Simulation summary

Rh₆IrAl in P4/mmm was studied in r²SCAN, where its density of states at the Fermi level with spin-orbit coupling equals 0.80 per eV per atom and its cohesive energy including spin-orbit coupling equals 5.47 eV per atom. Within r²SCAN, Au₂SnP₂ in Cmcm is found to have a density of states at the Fermi level with spin-orbit coupling of 0.34 per eV per atom. Within r²SCAN, Y₂MnIr₄Si₃ in P4̄m2 is found to have a density of states at the Fermi level with spin-orbit coupling of 0.43 per eV per atom and a cohesive energy including spin-orbit coupling of 6.14 eV per atom. Within r2SCAN+U+rVV10, V₃ICl₇ in P3m1 is found to have a density of states at the Fermi level with spin-orbit coupling of 0.30 per eV per atom. TaVPt₆ in P4/mmm was studied in r²SCAN, where its density of states at the Fermi level with spin-orbit coupling equals 0.36 per eV per atom and its cohesive energy including spin-orbit coupling equals 5.98 eV per atom. Within r²SCAN, Ta4AuC2S in P-6m2 is found to have a density of states at the Fermi level with spin-orbit coupling of 0.27 per eV per atom. Within r²SCAN, NbRe in Pm3̄m is found to have a density of states at the Fermi level with spin-orbit coupling of 0.23 per eV per atom. Mg₆PtAu₁₂ in R3̄ was studied in r²SCAN, where its density of states at the Fermi level with spin-orbit coupling equals 0.29 per eV per atom.